First-principles data

At the r2SCAN+SOC level, conduction-band electrons in hexagonal SrZnSi [P6_3/mmc] (remark: The undoped crystal's own electrons and holes change the coefficient by 10 μV/K or more up to 10²¹ per cm³ at 300 K, up to 10²¹ at 600 K and up to 10²¹ at 900 K, and the second set's often at heavier doping and lower temperature too. Those values hang on the overlap, and on giving electrons and holes the same relaxation time. r2SCAN can close a real gap. HSE06 gives these bands no gap) shows a S (900 K, doping 1e+20 cm⁻³) of -12 uV/K and a S (900 K, doping 1e+21 cm⁻³) of -33 uV/K.

According to r2SCAN+rVV10, In15GaBi4 [P4/mmm] has an In–Ga nearest-neighbor distance of 3.16 Å, a d_NN(In–In) of 3.16 Å and an In–Bi nearest-neighbor distance of 3.27 Å.

At the r2SCAN meta-GGA level, the (001) surface plane of tetragonal YZrGa [I4/mmm] shows a surface energy of 0.87 J/m^2.

According to PBEsol on HSE06 bands+SOC, conduction-band electrons in β-gallium(II) telluride has a drift mobility μ_d at T = 300 K of 300 cm² V⁻¹ s⁻¹, a 300 K thermoelectric weighted mobility (μ_W) of 140 cm² V⁻¹ s⁻¹, a diffusion coefficient D at 300 K of 7.8 cm²/s, a momentum scattering time (300 K) of 47 fs, a percent of resistivity from LA and TA phonons (rounded to the nearest 5%) of 20 and a 300 K effective mass for conductivity calculations of 0.28 m₀.